{"compound": "Zr3TaC2", "space_group": "C2/m", "method": "DFT (LDA)", "remark": "doubtful: it includes the strain energy of another functional's geometry", "total energy with respect to the P-3m1-ordered phase [meV/atom]": -32.71}